When Fe3Sn2 (R-3m) is calculated with DFT-r2SCAN, the total magnetic moment is 6.91 μB per formula unit.
We ran DFT-r2SCAN on Be3SiAs2Se2 (P-4m2) and found that its net magnetic moment is 0.00 μB per formula unit.
We ran r²SCAN+D4 on Hg5O4Cl2 (P-1) and found that its total magnetic moment is 0.00 μB per formula unit.
When CoPt2Sn (P4/mmm) is calculated with DFT-PBEsol (remark: not the ground state), the magnetic moment is 1.03 μB/formula unit.
When NaNi2P2O8 (P21/c) is calculated with PBE+U (remark: another spin order may be lower), the net moment is 3.00 μB/formula unit.
When EuY2Te4 (P2/m) is calculated with r²SCAN+rVV10, the net moment is 7.0 μB/formula unit.
We ran r²SCAN+U on Na5Cr3F14 (P21/c) (remark: the magnetic order is undecided) and found that its total spin moment per formula unit is 0.00 μB.
When Zr6CoAu (Pm-3) is calculated with DFT-r2SCAN, the net moment is 0.00 μB/formula unit.
When LiHfCu2 (I-42m) is calculated with DFT-PBEsol, the total spin moment is 0.00 μB/formula unit.
We ran DFT-PBE on MgVIr2 (Fm-3m) and found that its magnetic moment is 1.0 μB/formula unit.
When FeCuSb2Te2 (Pmc21) is calculated with SOGGA (remark: not the ground state), the magnetic moment per formula unit is 2.51 μB.
We ran DFT-r2SCAN on TiIrZn (P63/mmc) (remark: the magnetic order is undecided) and found that its total spin moment is 0.32 μB per formula unit.